r2SCAN+U+rVV10 gives MnAg2Cl4 (space group I-42m) a conduction-band effective mass of 0.41 m_0.
r²SCAN predicts that D019 Ir3Mo has a ρ(300 K) of 15.0 uOhm cm.
mTASK gives PuRb2O2Cl4 (space group C2/m) a max. atomic spin moment m_s of 2.609 Bohr magnetons.
r2SCANh gives BeZn3S4 (space group R3m) an average volume per atom of 18.3 Å3/atom.